DFT results

[PET-OMAD-S (machine-learned potential)] YRuSi in P-6m2: volume of the unit cell (3 atoms) = 56.30 Å³
[r2SCAN+rVV10] La₃SbSe₆ in Cmc2₁: unit-cell volume = 1210 Å³, number of atoms in the cell = 40
[r2SCAN] LiTi2IrSn2 in I-42d: unit cell volume (Z = 4) = 461.0 Å³
[r2SCAN+rVV10] Sn2SeS in Pmc21: volume of the unit cell = 207.6 Å³, number of formula units Z = 2, volume per atom = 25.95 Å³
[r2SCAN+D3(BJ)] CdI2-type HfS₂: cell volume (Z = 1) = 66.54 Å³
[r2SCAN] Mg₃TiO₂(BO₃)₂ in P2₁/m: conventional cell volume = 273.0 Å³, number of formula units Z = 2
[r2SCAN] Mg₂AlO₂(BO₃) in P2/m: unit cell volume (Z = 2) = 161.1 Å³, volume per atom = 8.950 Å³
[r2SCAN+rVV10] CaHfN₂ in R-3m: unit cell volume (hexagonal axes, 12 atoms) = 154.8 Å³
[rev-vdW-DF2] Mn₂GeBr₆ in P-31m: unit cell volume (9 atoms) = 246.7 Å³
[PBE] pyrochlore Y2Hf2O7 in Fd-3m: unit cell volume = 1158 Å³, number of formula units Z = 8
[PBE] AlCu in R-3m: volume of the conventional unit cell (hexagonal axes, 6 atoms) = 82.78 Å³
[PET-OMat-S (machine-learned potential)] InBSb₂ in P3m1: unit cell volume = 103.1 Å³, number of formula units Z = 1
[PBEsol] LaB₆ in Pm-3m: conventional cell volume (Z = 1) = 70.44 Å³
[r2SCAN+rVV10] Cd2SO in P4/mmm: conventional cell volume = 66.77 Å³, number of atoms in the cell = 4
[r2SCAN+rVV10] ordered InSe₀.₅S₀.₅ in Cc: volume of the conventional unit cell (64 atoms) = 1632 Å³
[PBE] Nb in Im-3m: unit cell volume (2 atoms) = 36.14 Å³
[PBEsol] Rb2RhCo2S4 in Fmmm: volume of the unit cell = 787.1 Å³, number of atoms in the cell = 36
[PBEsol] Ti₃As in Pm-3n: volume of the conventional unit cell (8 atoms) = 121.7 Å³
[r2SCAN+D3(BJ)] ordered Cd₀.₂₅Zn₀.₇₅Se₀.₅Te₀.₅ in R3m: cell volume (hexagonal axes) = 639.4 Å³, number of atoms in the cell = 24
[r2SCAN] ordered Hf₀.₂₅Ti₀.₇₅Si in Pmmm: unit cell volume (8 atoms) = 121.3 Å³
[r2SCAN+rVV10] HfMo2Se4Te2 in Cm: unit cell volume (18 atoms) = 426.0 Å³
[PBE] GePb₂C₂Sn in P3m1: conventional cell volume = 137.3 Å³, number of formula units Z = 1, volume per atom = 22.89 Å³
[r2SCAN] Nb₁₅VMn₁₅Be in R3m: cell volume (hexagonal axes) = 1347 Å³, number of formula units Z = 3, volume per atom = 14.03 Å³
[r2SCAN+rVV10] RbK₂Mg₂Cl₇ in I4/mmm: cell volume V = 618.0 Å³, number of formula units Z = 2
[r2SCANh] Zn₃Ge₂As₄P₂H₄ in I-42d: unit-cell volume (60 atoms) = 1092 Å³
[r2SCAN] Pb3Zr2TiO9 in P3m1: volume of the conventional unit cell (15 atoms) = 208.8 Å³
[PBE+D3(BJ)] ordered W₀.₇₅Mo₀.₂₅S₀.₅Se₁.₅ in P3m1: cell volume = 229.8 Å³, number of atoms in the cell = 12, volume per atom = 19.15 Å³
[PET-OMAD-S (machine-learned potential)] RhP in Cmcm: conventional cell volume = 119.0 Å³, number of atoms in the cell = 8
[PBEsol] Mn2Ir in C2/m: unit cell volume = 139.9 Å³, number of atoms in the cell = 12
[r2SCAN+rVV10] LiCu in P4/nmm: conventional cell volume (Z = 2) = 53.92 Å³
[r2SCAN] PtNiSi in F-43m: unit cell volume (Z = 4) = 166.4 Å³
[r2SCAN+rVV10] KBe₄AlAsP₃ in Imm2: unit cell volume = 338.6 Å³, number of atoms in the cell = 20